ordered Cs$_{0.5}$K$_{0.5}$InO (Cm)
functional: r2SCAN meta-GGA
unit cell volume (12 atoms): 310.7 Å³
volume per atom: 25.89 Å³

γ-CuBr (F$\bar{4}$3m)
functional: MS0
unit cell volume (Z = 4): 180.8 Å³
volume per atom: 22.59 Å³